Simulation summary

Holes in BaSrMgBi2 [Cmc21] was studied in r2SCAN + SOC (remark: The undoped crystal's own electrons and holes change the coefficient by 10 μV/K or more up to 10¹⁹ per cm³ at 600 K and up to 10¹⁹ at 900 K, and the second set's often at heavier doping and lower temperature too. Those values, of which some even have their sign reversed, hang on the gap, and on giving electrons and holes the same relaxation time. r2SCAN usually makes a gap too narrow. HSE06 gives these bands a gap of 0.32 eV), where its (PF/τ)_max (300 K) equals 2.9 ×10¹⁰ W/(m K² s), its (PF/τ)_max (600 K) equals 9.5 ×10¹⁰ W/(m K² s) and its (PF/τ)_max (900 K) equals 17 ×10¹⁰ W/(m K² s).

Within r2SCAN + SOC, hole carriers in ZnBa2SbN [P21/m] (remark: The undoped crystal's own electrons and holes change the coefficient by 10 μV/K or more up to 10¹⁸ per cm³ at 600 K and up to 10¹⁹ at 900 K, and the second set's often at heavier doping and lower temperature too. Those values hang on the gap, and on giving electrons and holes the same relaxation time. r2SCAN usually makes a gap too narrow. HSE06 gives these bands a gap of 0.96 eV) is found to have a (PF/τ)_max (300 K) of 11 ×10¹⁰ W/(m K² s), a (PF/τ)_max (600 K) of 22 ×10¹⁰ W/(m K² s) and a (PF/τ)_max (900 K) of 31 ×10¹⁰ W/(m K² s).

Electrons in GaGeAsSe [P3m1] was studied in r2SCAN + SOC (remark: The undoped crystal's own electrons and holes change the coefficient by 10 μV/K or more up to 10¹⁸ per cm³ at 900 K, and the second set's often at heavier doping and lower temperature too. Those values hang on the gap, and on giving electrons and holes the same relaxation time. r2SCAN usually makes a gap too narrow. HSE06 gives these bands a gap of 1.10 eV), where its peak relaxation-time-normalized power factor at room temperature with S at least 100 μV K⁻¹ in absolute value equals 18 ×10¹⁰ W/(m K² s).

Holes in SrBPO5 [P3121] was studied in r2SCAN + SOC, where its (PF/τ)_max (300 K) equals 16 ×10¹⁰ W/(m K² s), its (PF/τ)_max (600 K) equals 25 ×10¹⁰ W/(m K² s) and its (PF/τ)_max (900 K) equals 28 ×10¹⁰ W/(m K² s).

Hole carriers in In2Mg3Se6 [R3] was studied in r2SCAN + SOC, where its (PF/τ)_max (300 K) equals 7.2 ×10¹⁰ W/(m K² s), its (PF/τ)_max (600 K) equals 15 ×10¹⁰ W/(m K² s) and its (PF/τ)_max (900 K) equals 19 ×10¹⁰ W/(m K² s).

Within HSE06 + SOC, holes in CdIn2GeAs4 [I-42m] is found to have a (PF/τ)_max (300 K) of 6.8 ×10¹⁰ W/(m K² s), a (PF/τ)_max (600 K) of 25 ×10¹⁰ W/(m K² s) and a (PF/τ)_max (900 K) of 48 ×10¹⁰ W/(m K² s).

Within r2SCAN + SOC, n-type conduction in rock-salt indium mononitride [Fm-3m] (remark: The undoped crystal's own electrons and holes change the coefficient by 10 μV/K or more up to 10¹⁸ per cm³ at 600 K and up to 10¹⁹ at 900 K, and the second set's often at heavier doping and lower temperature too. Those values hang on the gap, and on giving electrons and holes the same relaxation time. r2SCAN usually makes a gap too narrow. HSE06 gives these bands a gap of 0.96 eV) is found to have a (PF/τ)_max (300 K) of 1.2 ×10¹⁰ W/(m K² s), a (PF/τ)_max (600 K) of 3.2 ×10¹⁰ W/(m K² s) and a (PF/τ)_max (900 K) of 6.9 ×10¹⁰ W/(m K² s).

N-type conduction in AlInAg2O4 [P-3m1] was studied in r2SCAN + SOC (remark: The undoped crystal's own electrons and holes change the coefficient by 10 μV/K or more up to 10¹⁸ per cm³ at 900 K, and the second set's often at heavier doping and lower temperature too. Those values hang on the gap, and on giving electrons and holes the same relaxation time. r2SCAN usually makes a gap too narrow. HSE06 gives these bands a gap of 2.03 eV), where its (PF/τ)_max (300 K) equals 2.6 ×10¹⁰ W/(m K² s), its (PF/τ)_max (600 K) equals 7.1 ×10¹⁰ W/(m K² s) and its (PF/τ)_max (900 K) equals 12 ×10¹⁰ W/(m K² s).